Computed values

Electron carriers in Cd2GeSiAs4 (space group I-4, no. 82) was studied in r²SCAN + spin-orbit coupling (remark: The undoped crystal's own electrons and holes change the coefficient by 10 μV/K or more up to 10¹⁸ per cm³ at 900 K, and the second set's often at heavier doping and lower temperature too. Those values hang on the gap, and on giving electrons and holes the same relaxation time. r2SCAN usually makes a gap too narrow. HSE06 gives these bands a gap of 1.01 eV), where its Seebeck coefficient α for a doping density of 1e+18/cm³ at 600 K equals -237 μV K⁻¹, its Seebeck coefficient α for a doping density of 1e+19/cm³ at 600 K equals -107 μV K⁻¹ and its Seebeck coefficient α for a doping density of 1e+20/cm³ at 600 K equals -93 μV K⁻¹.
Within r²SCAN + spin-orbit coupling, free holes in Ca2PtO4 (space group Cmmm, no. 65) is found to have a Seebeck coefficient α for a doping density of 1e+18/cm³ at 600 K of 724 μV K⁻¹, a Seebeck coefficient α for a doping density of 1e+19/cm³ at 600 K of 526 μV K⁻¹, a Seebeck coefficient α for a doping density of 1e+20/cm³ at 600 K of 330 μV K⁻¹ and a Seebeck coefficient α for a doping density of 1e+21/cm³ at 600 K of 148 μV K⁻¹.
Within HSE06 + spin-orbit coupling, free holes in ThSiS (space group I4/mmm, no. 139) is found to have a Seebeck coefficient α for a doping density of 1e+18/cm³ at 600 K of 70 μV K⁻¹, a Seebeck coefficient α for a doping density of 1e+19/cm³ at 600 K of 70 μV K⁻¹ and a Seebeck coefficient α for a doping density of 1e+20/cm³ at 600 K of 70 μV K⁻¹.
Within hybrid DFT (HSE06), electron carriers in SmMgTl (space group P-62m, no. 189) is found to have a Seebeck coefficient α for a doping density of 1e+18/cm³ at 600 K of -23 μV K⁻¹, a Seebeck coefficient α for a doping density of 1e+19/cm³ at 600 K of -23 μV K⁻¹, a Seebeck coefficient α for a doping density of 1e+20/cm³ at 600 K of -26 μV K⁻¹ and a Seebeck coefficient α for a doping density of 1e+21/cm³ at 600 K of -39 μV K⁻¹.
Free holes in AgBiCr2O8 (space group I-4, no. 82) was studied in HSE06 + spin-orbit coupling (remark: The holes are so heavy that they may hop rather than move in bands, which the calculation assumes), where its Seebeck coefficient α for a doping density of 1e+18/cm³ at 600 K equals 820 μV K⁻¹, its Seebeck coefficient α for a doping density of 1e+19/cm³ at 600 K equals 622 μV K⁻¹, its Seebeck coefficient α for a doping density of 1e+20/cm³ at 600 K equals 423 μV K⁻¹ and its Seebeck coefficient α for a doping density of 1e+21/cm³ at 600 K equals 226 μV K⁻¹.
Within HSE06 + spin-orbit coupling, electron carriers in Cd4SiS6 (space group Cc, no. 9) is found to have a Seebeck coefficient α for a doping density of 1e+18/cm³ at 600 K of -394 μV K⁻¹, a Seebeck coefficient α for a doping density of 1e+19/cm³ at 600 K of -205 μV K⁻¹ and a Seebeck coefficient α for a doping density of 1e+20/cm³ at 600 K of -69 μV K⁻¹.
Within r²SCAN + spin-orbit coupling, free holes in Hg3S2F2 (space group I213, no. 199) is found to have a Seebeck coefficient α for a doping density of 1e+18/cm³ at 600 K of 808 μV K⁻¹, a Seebeck coefficient α for a doping density of 1e+19/cm³ at 600 K of 609 μV K⁻¹, a Seebeck coefficient α for a doping density of 1e+20/cm³ at 600 K of 411 μV K⁻¹ and a Seebeck coefficient α for a doping density of 1e+21/cm³ at 600 K of 211 μV K⁻¹.
Within r²SCAN + spin-orbit coupling, electron carriers in ordered Ba3As0.5P1.5 (space group R3, no. 146) is found to have a Seebeck coefficient α for a doping density of 1e+18/cm³ at 600 K of -435 μV K⁻¹, a Seebeck coefficient α for a doping density of 1e+19/cm³ at 600 K of -243 μV K⁻¹ and a Seebeck coefficient α for a doping density of 1e+20/cm³ at 600 K of -90 μV K⁻¹.
Within HSE06 + spin-orbit coupling, free holes in RbSrPO4 (space group Pnma, no. 62) is found to have a Seebeck coefficient α for a doping density of 1e+18/cm³ at 600 K of 780 μV K⁻¹, a Seebeck coefficient α for a doping density of 1e+19/cm³ at 600 K of 582 μV K⁻¹, a Seebeck coefficient α for a doping density of 1e+20/cm³ at 600 K of 386 μV K⁻¹ and a Seebeck coefficient α for a doping density of 1e+21/cm³ at 600 K of 203 μV K⁻¹.
Within HSE06 + spin-orbit coupling, free holes in BaSr2(PO4)2 (space group R-3m, no. 166) is found to have a Seebeck coefficient α for a doping density of 1e+18/cm³ at 600 K of 841 μV K⁻¹, a Seebeck coefficient α for a doping density of 1e+19/cm³ at 600 K of 643 μV K⁻¹, a Seebeck coefficient α for a doping density of 1e+20/cm³ at 600 K of 445 μV K⁻¹ and a Seebeck coefficient α for a doping density of 1e+21/cm³ at 600 K of 246 μV K⁻¹.
Within HSE06 + spin-orbit coupling, holes in CuPt-ordered Ga2AsP (space group R3m) is found to have a Seebeck coefficient α for a doping density of 1e+18/cm³ at 600 K of 533 μV K⁻¹, a Seebeck coefficient α for a doping density of 1e+19/cm³ at 600 K of 341 μV K⁻¹, a Seebeck coefficient α for a doping density of 1e+20/cm³ at 600 K of 179 μV K⁻¹ and a Seebeck coefficient α for a doping density of 1e+21/cm³ at 600 K of 75 μV K⁻¹.
Electron carriers in LiCuO (space group I4/mmm, no. 139) was studied in HSE06 + spin-orbit coupling, where its Seebeck coefficient α for a doping density of 1e+18/cm³ at 600 K equals -577 μV K⁻¹, its Seebeck coefficient α for a doping density of 1e+19/cm³ at 600 K equals -380 μV K⁻¹, its Seebeck coefficient α for a doping density of 1e+20/cm³ at 600 K equals -192 μV K⁻¹ and its Seebeck coefficient α for a doping density of 1e+21/cm³ at 600 K equals -59 μV K⁻¹.